With r²SCAN, we obtain for BaCa2PtO5 in Immm a mean atoms-in-molecules (AIM) charge on Ba of 1.56 e, a mean atoms-in-molecules (AIM) charge on Ca of 1.57 e, a mean atoms-in-molecules (AIM) charge on Pt of 1.58 e and a mean atoms-in-molecules (AIM) charge on O of -1.25 e.
Calculations on Li2CuSn2 in I41/amd with r²SCAN+rVV10 yield a volumetric mass density of 5.64 g/cc, an energy relative to competing phases of -43 meV atom⁻¹, a cohesive energy per atom of 3.19 eV atom⁻¹ and a density of states at the Fermi energy of 0.26 per eV per atom.